DFT results

1. orthorhombic SrRhZn$_{2}$ [Cmcm]: r2SCAN field gradient Vzz (Zn) 5.69 ×10²¹ V/m², field gradient's asymmetry (Zn) 0.23, quadrupole coupling size (Zn) 16.8 MHz, highest NQR line (Zn) 4.98 MHz
2. Fe5Co5PtNi [Imm2], +1% biaxial strain in the (001) plane: r2SCAN density of states within about 0.4 eV of the Fermi level 0.468 states/eV per atom, spin polarisation near the Fermi level -47.21 %, largest spin moment on one atom 3.154 μB
3. tetragonal FePtInO$_{6}$ [P4$_{2}$nm]: r2SCAN+U shifted to the HSE06 gap refractive index at 589 nm (across c) 1.99, refractive index at 589 nm (along c) 2.07
4. tetragonal ZrCoZn$_{5}$ [P4/mmm], biaxial ε$_{∥}$ = -0.8%, (001) plane: r2SCAN strain normal to the (001) plane 1.188 %
5. orthorhombic magnesium ditelluride [Pnnm], (010) slab, 17.6 Å thick film: r2SCAN surface electron affinity 4.0 eV
6. monoclinic Y$_{2}$CuAuSn$_{2}$ [Pm]: r2SCAN states at the Fermi level 0.094 per eV per atom
7. monoclinic Th$_{4}$Cm$_{3}$O$_{14}$ [C2/m]: r2SCAN computed band gap 0.4 eV
8. rhombohedral KCa$_{2}$InI$_{6}$ [R3]: PBEsol elastic constant C33 19.33 GPa, elastic constant C44 7.98 GPa, Poisson's ratio (Hill average) 0.354, longitudinal speed of sound in a polycrystal 2.516 km/s, transverse speed of sound in a polycrystal 1.196 km/s, elastic Debye temperature 115.3 K
9. monoclinic BaCa$_{2}$GeBr$_{8}$ [P2/m]: HSE06 computed least direct gap 3.99 eV, computed band gap with spin-orbit coupling 3.95 eV
10. orthorhombic La$_{2}$Fe$_{5}$Si$_{4}$ [Fmmm]: r2SCAN + spin-orbit coupling spin magnetisation 0.15 T
11. tetragonal PdAu$_{2}$O$_{4}$ [P4/ncc]: r2SCAN interband ε2 (0.5 eV) 13, interband ε2 (0.75 eV) 5.3, interband ε2 (1 eV) 6.9, interband ε2 (1.25 eV) 6.6, interband ε2 (1.5 eV) 12, interband ε2 (2 eV) 7.6
12. trigonal BaCa$_{2}$Br$_{6}$ [P$\bar{3}$1m], (11$\bar{2}$0) slab, 11.0 Å thick film: r2SCAN surface electron affinity 2.2 eV